DFT results

PET-OMat-S (machine-learned potential) predicts that Cd2Zn2SeTe3 (Pmm2, No. 25) has a unit cell volume of 249.6 Å³ and a number of formula units Z of 1.

PBEsol predicts that BeAg2PbTe4 (Ama2) has a unit cell volume (Z = 4) of 968.8 Å³.

r2SCAN gives NbMo3 (Immm, No. 71) a unit cell volume of 129.3 Å³, a number of atoms in the cell of 8 and a volume per atom of 16.16 Å³.

r2SCAN gives Y2Cu2Ga3 (C2/m, No. 12) a unit cell volume (14 atoms) of 253.5 Å³.

r2SCAN+rVV10 predicts that AuAl2TiS5 (C2/m) has a unit cell volume (36 atoms) of 724.0 Å³.

optB86b-vdW gives Sr2Al (C2/m, No. 12) a unit cell volume (12 atoms) of 487.7 Å³.

PBEsol gives MgCdHg3S5 (Imm2, No. 44) a unit cell volume of 492.3 Å³ and a number of formula units Z of 2.

HSE06 gives CrReNi8 (P4/m) a unit cell volume (Z = 1) of 107.6 Å³ and a volume per atom of 10.76 Å³.